DFT results

Task: estimate the r2SCAN meta-GGA result for tetragonal HfRu5Al4 (P4/mmm, tetragonal).
Answer: G-modulus 107 GPa, tensile modulus 275 GPa, ν 0.29, D_calc 9.37 g/cc, bulk modulus under hydrostatic loading 216 GPa and elastic anisotropy (universal index) 0.01

Q: What does r2SCAN meta-GGA give for monoclinic Gd8Sn3O8 (C2/m, monoclinic)?
A: The G-modulus is 45.2 GPa, the tensile modulus is 116 GPa, the ν is 0.29, the D_calc is 7.72 g/cc, the bulk modulus under hydrostatic loading is 90.5 GPa and the elastic anisotropy (universal index) is 0.04.

Q: What does r2SCAN meta-GGA give for orthorhombic Li2CdSiO4 (Pmn21, orthorhombic)?
A: The G-modulus is 42.7 GPa, the tensile modulus is 111 GPa, the ν is 0.29, the D_calc is 4.15 g/cc, the bulk modulus under hydrostatic loading is 83.5 GPa and the elastic anisotropy (universal index) is 0.60.

Task: estimate the r2SCAN meta-GGA result for trigonal Y3Ga5HfO14 (P321, trigonal).
Answer: G-modulus 35.9 GPa, tensile modulus 99.6 GPa, ν 0.39, D_calc 5.97 g/cc, bulk modulus under hydrostatic loading 144 GPa and elastic anisotropy (universal index) 1.4

Q: What does r2SCAN+U give for tetragonal ScHfWO6 (P42nm, tetragonal)?
A: The G-modulus is 100 GPa, the tensile modulus is 261 GPa, the ν is 0.30, the D_calc is 7.75 g/cc, the bulk modulus under hydrostatic loading is 219 GPa and the elastic anisotropy (universal index) is 1.3.

Task: estimate the r2SCAN meta-GGA result for WPt6Cu (P4/mmm).
Answer: G-modulus 108 GPa, tensile modulus 287 GPa, ν 0.32, D_calc 19.8 g/cc, bulk modulus under hydrostatic loading 272 GPa and elastic anisotropy (universal index) 0.55

Task: estimate the r2SCAN meta-GGA result for cubic NbVFe4 (F-43m, cubic).
Answer: G-modulus 82.1 GPa, tensile modulus 206 GPa, ν 0.26, D_calc 7.81 g/cc, bulk modulus under hydrostatic loading 142 GPa and elastic anisotropy (universal index) 1.6

Q: What does r2SCAN meta-GGA give for tetragonal zircon BiVO4?
A: The G-modulus is 37.9 GPa, the tensile modulus is 103 GPa, the ν is 0.36, the D_calc is 6.26 g/cc, the bulk modulus under hydrostatic loading is 121 GPa and the elastic anisotropy (universal index) is 3.9.
In experiments on it, the density is 6.25 g/cm³ (dreyerite, X-ray). In experiments on BiVO4 (C2/c), the bulk modulus is 150 GPa.